- MgGa2Te4 (I-42m), (101) slab, 21.4 Å slab: r²SCAN+rVV10 surface ionization potential (IP) 5.61 eV